First-principles data

Task: estimate the r2SCAN result for the (110) face of pyrochlore Ru₂Cd₂O₇.
Answer: surface ionisation energy 5.9 eV